First-principles data

Within RPBE, the (001) surface of TiV2N in P4/nmm (remark: on (001), N next to Ti, H to N and Ti) is found to have a RPBE energy barrier for dissociative chemisorption of NH3(g) of 0.61 eV, a RPBE activation energy for NH3* dissociation of 0.96 eV and a NH3 dissociation TS energy (RPBE) of 0.608 eV.

Within r²SCAN+U, Na2Ni(SeO4)2·2H2O(0 0 1) surface in P-1 (terminated by O2H over H) is found to have a perpendicular relaxation of the outermost oxygen atoms away from the slab's central plane of -0.02 Å and a perpendicular relaxation of the outermost hydrogen atoms away from the slab's central plane of 0.04 Å.